1. Ba4SiBr4 in C2/m, No. 12: r²SCAN+rVV10 electron effective mass mn* (density of states) 0.60 mₑ, electron effective density of states (Nc) at 300 K 1.2e+19 cm⁻³, splitting between the lowest and second-lowest conduction bands 0.90 eV, hole effective mass mh* 1.8 mₑ, density-of-states mass md* for holes 3.9 mₑ, valence band effective density of states Nv at 300 K 1.9e+20 cm⁻³
2. BaTiF6 in R-3m, No. 166: r2SCAN meta-GGA electron effective mass mn* (density of states) 14 mₑ, electron effective density of states (Nc) at 300 K 1.4e+21 cm⁻³, splitting between the lowest and second-lowest conduction bands 0.00 eV, hole effective mass mh* 3.3 mₑ, density-of-states mass md* for holes 3.9 mₑ, valence band effective density of states Nv at 300 K 2e+20 cm⁻³
3. KAgPuCl6 in P-31c, No. 163: r²SCAN+rVV10 electron effective mass mn* (density of states) 20 mₑ, electron effective density of states (Nc) at 300 K 2.2e+21 cm⁻³, energy separation to the next conduction band of the same spin 0.00 eV, hole effective mass mh* 28 mₑ, density-of-states mass md* for holes 20 mₑ, valence band effective density of states Nv at 300 K 2.3e+21 cm⁻³
4. HgCd3Te4 in P-4m2: r²SCAN+rVV10 electron effective mass mn* (density of states) 0.066 mₑ, electron effective density of states (Nc) at 300 K 4.2e+17 cm⁻³, splitting between the lowest and second-lowest conduction bands 1.77 eV, hole effective mass mh* 0.56 mₑ, density-of-states mass md* for holes 1.4 mₑ, valence band effective density of states Nv at 300 K 4.4e+19 cm⁻³
5. C10H12Br4CoN2 in P-1: r²SCAN+rVV10 electron effective mass mn* (density of states) 8.2 mₑ, electron effective density of states (Nc) at 300 K 5.9e+20 cm⁻³, energy separation to the next conduction band of the same spin 0.01 eV, E_CBM(opposite spin) − E_CBM 0.03 eV, density-of-states mass md* for holes 16 mₑ, valence band effective density of states Nv at 300 K 1.6e+21 cm⁻³
6. PbNiTeO6 in P-31c, No. 163: r²SCAN+U electron effective mass mn* (density of states) 0.25 mₑ, electron effective density of states (Nc) at 300 K 3.2e+18 cm⁻³, energy separation to the next conduction band of the same spin 1.62 eV, hole effective mass mh* 3.9 mₑ, density-of-states mass md* for holes 7.9 mₑ, valence band effective density of states Nv at 300 K 5.6e+20 cm⁻³
7. ZrO2 in C2/m, No. 12: r2SCAN meta-GGA electron effective mass mn* (density of states) 4.0 mₑ, electron effective density of states (Nc) at 300 K 2e+20 cm⁻³, splitting between the lowest and second-lowest conduction bands 0.24 eV, hole effective mass mh* 6.2 mₑ, density-of-states mass md* for holes 10 mₑ, valence band effective density of states Nv at 300 K 8.1e+20 cm⁻³
8. SbB3O6 in C2: r2SCAN meta-GGA electron effective mass mn* (density of states) 0.93 mₑ, electron effective density of states (Nc) at 300 K 2.3e+19 cm⁻³, splitting between the lowest and second-lowest conduction bands 1.77 eV, hole effective mass mh* 2.9 mₑ, density-of-states mass md* for holes 3.8 mₑ, valence band effective density of states Nv at 300 K 1.8e+20 cm⁻³
9. Ca2RuSbO6 in P2_1/c, No. 14: r2SCAN meta-GGA electron effective mass mn* (density of states) 19 mₑ, electron effective density of states (Nc) at 300 K 2.1e+21 cm⁻³, energy separation to the next conduction band of the same spin 0.00 eV, hole effective mass mh* 11 mₑ, density-of-states mass md* for holes 16 mₑ, valence band effective density of states Nv at 300 K 1.6e+21 cm⁻³
10. PbYbF6 in C2/m, No. 12: r2SCAN meta-GGA electron effective mass mn* (density of states) 3.7 mₑ, electron effective density of states (Nc) at 300 K 1.8e+20 cm⁻³, energy separation to the next conduction band of the same spin 0.05 eV, E_CBM(opposite spin) − E_CBM 0.59 eV, hole effective mass mh* 7.4 mₑ, density-of-states mass md* for holes 6.9 mₑ
11. TlCoHfS3 in P21/m: r2SCAN meta-GGA electron effective mass mn* (density of states) 1.9 mₑ, electron effective density of states (Nc) at 300 K 6.4e+19 cm⁻³, energy separation to the next conduction band of the same spin 0.00 eV, hole effective mass mh* 4.1 mₑ, density-of-states mass md* for holes 7.2 mₑ, valence band effective density of states Nv at 300 K 4.8e+20 cm⁻³
12. FrK2PtO2 in Pnnm, No. 58: r2SCAN meta-GGA electron effective mass mn* (density of states) 3.8 mₑ, electron effective density of states (Nc) at 300 K 1.8e+20 cm⁻³, energy separation to the next conduction band of the same spin 0.00 eV, E_CBM(opposite spin) − E_CBM 1.18 eV, hole effective mass mh* 13 mₑ, density-of-states mass md* for holes 12 mₑ
13. MnS in Amm2: r2SCAN meta-GGA electron effective mass mn* (density of states) 0.94 mₑ, electron effective density of states (Nc) at 300 K 2.3e+19 cm⁻³, energy separation to the next conduction band of the same spin 0.22 eV, hole effective mass mh* 1.3 mₑ, density-of-states mass md* for holes 3.3 mₑ, valence band effective density of states Nv at 300 K 1.5e+20 cm⁻³
14. (NH4)2NaRh(NO2)6 in Fm-3: r2SCAN meta-GGA electron effective mass mn* (density of states) 14 mₑ, electron effective density of states (Nc) at 300 K 1.3e+21 cm⁻³, splitting between the lowest and second-lowest conduction bands 0.00 eV, hole effective mass mh* 2.9 mₑ, density-of-states mass md* for holes 15 mₑ, valence band effective density of states Nv at 300 K 1.5e+21 cm⁻³
15. Y2HgOsO8 in Cmmm: r2SCAN meta-GGA electron effective mass mn* (density of states) 1.3 mₑ, electron effective density of states (Nc) at 300 K 3.9e+19 cm⁻³, splitting between the lowest and second-lowest conduction bands 0.41 eV, hole effective mass mh* 0.49 mₑ, density-of-states mass md* for holes 2.1 mₑ, valence band effective density of states Nv at 300 K 7.6e+19 cm⁻³
16. RbNaTe5 in Cm, No. 8: r²SCAN+rVV10 electron effective mass mn* (density of states) 0.60 mₑ, electron effective density of states (Nc) at 300 K 1.2e+19 cm⁻³, splitting between the lowest and second-lowest conduction bands 0.75 eV, hole effective mass mh* 0.33 mₑ, density-of-states mass md* for holes 0.40 mₑ, valence band effective density of states Nv at 300 K 6.3e+18 cm⁻³